r²SCAN predicts that Na₂WTe₄O₁₂ [C2/c, no. 15] has a 1D u_rms(Na) at 298 K of 0.135 angstrom, a 1D u_rms(W) at 298 K of 0.088 angstrom, a 1D u_rms(Te) at 298 K of 0.096 angstrom and a 1D u_rms(O) at 298 K of 0.116 angstrom.
r2SCAN+rVV10 predicts that ScIn₂Se₄ [R-3m, no. 166] has a reflectance at 450 nm of 27 %, a reflectance at 550 nm of 18 %, a reflectance at 633 nm of 17 % and a reflectance at 650 nm of 18 %.
r²SCAN predicts that LaYZr₂ [P4mm, no. 99] has a plasma frequency of 2.97 eV, an rms Fermi velocity ⟨v_F²⟩^(1/2) of 3.09 ×10⁵ m/s, a ρ·λ of 18.7 ×10⁻¹⁶ Ω m², an ω_p,min of 2.66 eV, a highest plasma frequency ω_p in any direction of 3.52 eV and a ρλ along the most favorable axis of 14.5 ×10⁻¹⁶ Ω m².
r2SCAN+U+rVV10 gives CsWCl₆ [C2/c, no. 15] an E(VB) − E(VB−1) in the spin channel of the valence-band maximum of 0.88 eV.
PET-MAD-S 1.6 (machine-learned potential) gives GaAl₃BP₅ [R3m, no. 160] an atomic volume of 18.7 A^3/atom.
r²SCAN predicts that Eu₂Co₁₂P₇ [P-6, no. 174] has a n(Eu 5d) per atom summed over filled states of 2.4, a n(Eu 4f) per atom summed over filled states of 6.7, a DOS-weighted average of E − E_F over occupied Eu 4f states of -0.37 eV, a n(Co 3d) per atom summed over filled states of 7.9, a DOS-weighted average of E − E_F over occupied Co 3d states of -2.24 eV and a n(P 3p) per atom summed over filled states of 3.7.
r²SCAN predicts that MgPdPt₁₄ [P4/mmm, no. 123] has a lightness in the CIE L*a*b* color space of 90, a colour parameter a* of 0.00, a b* (CIELAB color) of 6 and a CIELAB chroma C* of 6.
r²SCAN predicts that Sc₂MgRh₄In [R-3m, no. 166] has a principal EFG component V_zz at the Sc site of 0.09 ×10²¹ V/m², a η_Q(Sc) of 0.00, a Sc quadrupolar coupling constant C_Q (absolute value) of 0.456 MHz, a highest NQR transition frequency for Sc of 0.098 MHz, a principal EFG component V_zz at the Mg site of -0.04 ×10²¹ V/m² and a η_Q(Mg) of 0.00.